According to r2SCAN+rVV10, LuAg3Br6 (C2/m) has a total magnetic moment per atom of 0.0 μ_B/atom.
According to r2SCAN+rVV10, VSn2PtSe8 (vanadium tin platinum selenide) (No. 156) (+1.6% uniaxial deformation along [0001], cell otherwise fixed) has a total magnetic moment per atom of 0.1 μ_B/atom.
According to DFT-PBEsol, Ni5Si (nickel silicide) (No. 12) has a total magnetic moment per atom of 0.0 μ_B/atom.
According to SCAN+rVV10, Mn2Ge (manganese germanide) (No. 189) has a total magnetic moment per atom of 2.0 μ_B/atom.
According to DFT-HSE06, Mg10Ni3O16 (magnesium nickel oxide) (No. 12) has a total magnetic moment per atom of 0.0 μ_B/atom.
According to LMBJ, Ca2OsBiO6 (calcium osmium bismuth oxide) (No. 148) (-3% biaxial (0001) strain at constant perpendicular cell length) has a total magnetic moment per atom of 0.3 μ_B/atom.
According to DFT-r2SCAN, BiCuNpO6 (bismuth copper neptunium oxide) (No. 163) has a total magnetic moment per atom of 0.0 μ_B/atom.
At the N12 level, Ca2V3O8 (calcium vanadium oxide) (No. 12) shows a total magnetic moment per atom of 0.2 μ_B/atom.
At the DFT-r2SCAN level, the Fe-Ga compound Fe5Ga (No. 65) shows a total magnetic moment per atom of 2.2 μ_B/atom.
According to r2SCAN+rVV10, In2NbCl6 (indium niobium chloride) (No. 14) has a total magnetic moment per atom of 0.0 μ_B/atom.
According to DFT-r2SCAN, Sr3CaSi4O12 (C2) has a total magnetic moment per atom of 0.0 μ_B/atom.
At the DFT-PBEsol level, the Li-Au compound Li2Au (No. 225) shows a total magnetic moment per atom of 0.0 μ_B/atom.
At the DFT-r2SCAN level, the Co-Be compound CoBe3 (No. 225) (remark: the magnetic order is undecided) shows a total magnetic moment per atom of 0.0 μ_B/atom.
At the DFT-r2SCAN level, Cs2SrPbCO3TeF2 (No. 187) shows a total magnetic moment per atom of 0.0 μ_B/atom.
At the r2SCAN+U level, SrAg2FeF8 (P2/m) shows a total magnetic moment per atom of 0.0 μ_B/atom.
At the DFT-r2SCAN level, the Ti-V-In compound Ti4VIn3 (No. 123) shows a total magnetic moment per atom of 0.0 μ_B/atom.
At the DFT-r2SCAN level, the Y-Nb-Ru compound YNbRu2 (No. 123) shows a total magnetic moment per atom of 0.0 μ_B/atom.
According to DFT-r2SCAN, SrAg2SiSe4 (Ama2) has a total magnetic moment per atom of 0.0 μ_B/atom.
According to r2SCAN+rVV10, the Ba-Cu-Au compound Ba8CuAu3 (No. 166) has a total magnetic moment per atom of 0.1 μ_B/atom.
At the DFT-PBEsol level, the Mg-Sc-Ir-Ni compound MgScIrNi (No. 216) (constrained to the MgScIrRh lattice) shows a total magnetic moment per atom of 0.0 μ_B/atom.
According to DFT-r2SCAN, MnNi6As (manganese nickel arsenide) (No. 123) has a total magnetic moment per atom of 0.9 μ_B/atom.
According to DFT-r2SCAN, Mn2SeTe (No. 59) (constrained to the Cd2SeTe lattice) has a total magnetic moment per atom of 2.5 μ_B/atom.
At the r2SCAN+rVV10 level, Sr2UNpS6 (strontium uranium neptunium sulfide) (No. 14) shows a total magnetic moment per atom of 0.5 μ_B/atom.
At the r2SCAN+U level, GdY3Fe4O12 (Pm) (remark: the magnetic order is undecided) shows a total magnetic moment per atom of 0.3 μ_B/atom.